Calculated properties

An oxygen divacancy in rutile tin(IV) oxide was studied in HSE06, where its binding energy (positive if they attract) (Fermi level at mid-gap) equals -0.37 eV, its binding energy (positive if they attract) (Fermi level at the conduction band's bottom) equals 0.86 eV and its binding energy (positive if they attract) (between neutral defects) equals 0.86 eV.
A Ga-on-Zn antisite neighboring a Ga-on-Zn antisite in InGaZnO$_4$ (indium gallium zinc oxide) in P2/m (ordered arrangement of the alloy atoms) was studied in HSE06, where its binding energy (positive if they attract) (Ga_Zn(+1) + Ga_Zn(+1) → Ga_Zn–Ga_Zn(+2)) equals -0.41 eV.
Within r2SCAN, Ca on Al's site next to Ge on Al's site in wurtzite AlN in P63mc is found to have a binding energy (positive if they attract) (Ca_Al(+1) + Ge_Al(+1) → Ca_Al–Ge_Al(+2)) of -0.16 eV, a binding energy (positive if they attract) (Ca_Al(0) + Ge_Al(+1) → Ca_Al–Ge_Al(+1)) of 0.19 eV, a binding energy (positive if they attract) (Ca_Al(-1) + Ge_Al(+1) → Ca_Al–Ge_Al(0)) of 0.59 eV and a binding energy (positive if they attract) (Ca_Al(-1) + Ge_Al(-1) → Ca_Al–Ge_Al(-2)) of -0.14 eV.
Within HSE06, Al substituting for Hf neighboring Sr substituting for Hf in ferroelectric orthorhombic hafnium(IV) oxide is found to have a binding energy (positive if they attract) (Al_Hf(-1) + Sr_Hf(-2) → Al_Hf–Sr_Hf(-3)) of 0.10 eV.
Within PBE0, P substituting for Si neighboring P substituting for Si in β-trisilicon tetranitride is found to have a binding energy (positive if they attract) (P_Si(+1) + P_Si(+1) → P_Si–P_Si(+2)) of -0.70 eV, a binding energy (positive if they attract) (P_Si(-1) + P_Si(+1) → P_Si–P_Si(0)) of 1.56 eV and a binding energy (positive if they attract) (P_Si(-1) + P_Si(-1) → P_Si–P_Si(-2)) of 0.43 eV.
Within r2SCAN, Al substituting for Ti neighboring Mg substituting for Ti in anatase titanium(IV) oxide in I4$_1$/amd (remark: the host may rearrange around Al_Ti–Mg_Ti(+1); a lower state of Al_Ti–Mg_Ti(+1) may be missing; the host may rearrange around Mg_Ti(+1)) is found to have a binding energy (positive if they attract) (Al_Ti(0) + Mg_Ti(+1) → Al_Ti–Mg_Ti(+1)) of 0.76 eV.
Cl substituting for O neighboring an interstitial H atom in sapphire (aluminum(III) oxide) was studied in HSE06, where its binding energy (positive if they attract) (Fermi level at mid-gap) equals 0.29 eV and its binding energy (positive if they attract) (between neutral defects) equals 4.04 eV.
Within HSE06, La substituting for Ca neighboring an interstitial H atom in CaF$_2$ (calcium difluoride) in Fm$\bar{3}$m (remark: the host may rearrange around La_Ca–H_i(-2); the host may rearrange around La_Ca(-1)) is found to have a binding energy (positive if they attract) (La_Ca(-1) + H_i(-1) → La_Ca–H_i(-2)) of 0.11 eV.
Within r2SCAN, Al substituting for Si neighboring P substituting for Si in 3C-carborundum is found to have a binding energy (positive if they attract) (Al_Si(-1) + P_Si(+1) → Al_Si–P_Si(0)) of 0.49 eV.
Within PBE0, Be on Ga's site next to Zn on Ga's site in beta-Ga2O3 in C2/m (remark: the host may rearrange around Be_Ga–Zn_Ga(+2)) is found to have a binding energy (positive if they attract) (Be_Ga(+1) + Zn_Ga(+1) → Be_Ga–Zn_Ga(+2)) of 0.50 eV.
Within HSE06, Ag on Cd's site next to Cl on Te's site in zinc-blende CdTe in F-43m is found to have a binding energy (positive if they attract) (Fermi level at the valence band's top) of 0.37 eV, a binding energy (positive if they attract) (Fermi level at mid-gap) of 0.53 eV, a binding energy (positive if they attract) (Fermi level at the conduction band's bottom) of 0.53 eV and a binding energy (positive if they attract) (between neutral defects) of 1.89 eV.
Within r2SCAN, Li substituting for Zn neighboring Li substituting for Zn in ZnSe (zinc monoselenide) is found to have a binding energy (positive if they attract) (Li_Zn(-1) + Li_Zn(-1) → Li_Zn–Li_Zn(-2)) of -0.41 eV.
Mg substituting for Hf neighboring Mg substituting for Hf in HfZrO$_4$ (hafnium zirconate) in Pc (ordered arrangement of the alloy atoms) was studied in HSE06 (remark: the host may rearrange around Mg_Hf–Mg_Hf(0); the host may rearrange around Mg_Hf(0)), where its binding energy (positive if they attract) (Mg_Hf(0) + Mg_Hf(0) → Mg_Hf–Mg_Hf(0)) equals 1.95 eV.
Substitutional B neighboring substitutional Ge in Si (elemental silicon) was studied in HSE06, where its binding energy (positive if they attract) (B_Si(-1) + Ge_Si(0) → B_Si–Ge_Si(-1)) equals -0.02 eV.
Within r2SCAN, Ge substituting for La neighboring an interstitial H atom in hexagonal lanthanum sesquioxide in P$\bar{3}$m1 is found to have a binding energy (positive if they attract) (Ge_La(+1) + H_i(+1) → Ge_La–H_i(+2)) of 0.74 eV.
Within HSE06, C on O's site next to Hf on Si's site in alpha-quartz SiO2 in P3221 (remark: C_O–Hf_Si(-2) has rearranged away from the named sites) is found to have a binding energy (positive if they attract) (Fermi level at the conduction band's bottom) of 1.28 eV.
N substituting for As neighboring O substituting for As in GaAs (gallium monoarsenide) was studied in HSE06 (remark: the host may rearrange around N_As–O_As(-1); the host may rearrange around O_As(-1)), where its binding energy (positive if they attract) (N_As(0) + O_As(-1) → N_As–O_As(-1)) equals 0.40 eV.
Within r2SCAN, substitutional N neighboring substitutional O in C (carbon) in Fd$\bar{3}$m is found to have a binding energy (positive if they attract) (N_C(+1) + O_C(0) → N_C–O_C(+1)) of 3.08 eV, a binding energy (positive if they attract) (N_C(0) + O_C(0) → N_C–O_C(0)) of 4.07 eV and a binding energy (positive if they attract) (N_C(0) + O_C(-1) → N_C–O_C(-1)) of 3.82 eV.
Within PBE0, Ca on Zr's site next to Sc on Zr's site in monoclinic ZrO2 in P21/c (remark: the host may rearrange around Ca_Zr–Sc_Zr(-1); the host may rearrange around Ca_Zr(0)) is found to have a binding energy (positive if they attract) (Ca_Zr(0) + Sc_Zr(-1) → Ca_Zr–Sc_Zr(-1)) of 0.44 eV.
Within r2SCAN, Ga substituting for In neighboring Ga substituting for In in cubic diindium trioxide is found to have a binding energy (positive if they attract) (Ga_In(0) + Ga_In(0) → Ga_In–Ga_In(0)) of -0.14 eV.
Al substituting for Ga neighboring As substituting for N in GaN (gallium mononitride) was studied in r2SCAN, where its binding energy (positive if they attract) (Al_Ga(0) + As_N(+1) → Al_Ga–As_N(+1)) equals -0.24 eV and its binding energy (positive if they attract) (Al_Ga(0) + As_N(0) → Al_Ga–As_N(0)) equals -0.26 eV.